Computed values

r²SCAN+rVV10 predicts that La6AsP2Se3 (space group C2/m) has a real part of the dielectric constant at a wavelength of 633 nm of 4.9 and an imaginary part of the dielectric constant at a wavelength of 633 nm of 0.98.
r²SCAN predicts that CoNi9Zn2 (space group P4/mmm) has a real part of the dielectric constant at a wavelength of 633 nm of -13 and an imaginary part of the dielectric constant at a wavelength of 633 nm of 22.
r²SCAN gives Sc3Zn11 (space group Immm) a real part of the dielectric constant at a wavelength of 633 nm of -6.2 and an imaginary part of the dielectric constant at a wavelength of 633 nm of 16.